| Formula | Symmetry | System | Functional | Remark | Zero phonon line (hole capture at charge -1) [eV] | Relaxation energy (hole capture at charge -1) [eV] | Mean phonon energy (hole capture at charge -1) [meV] | Lower bound on the Huang Rhys factor (hole capture at charge -1) | Classical barrier to nonradiative capture (hole capture at charge -1) [eV] | Emission peak if radiative (hole capture at charge -1) [eV] |
|---|---|---|---|---|---|---|---|---|---|---|
| β-Si3N4 | P6_3/m | P interstitial | DFT-HSE06 | further charges may be stable | 3.12 | 0.91 | 73 | 12.4 | 1.35 | 2.21 |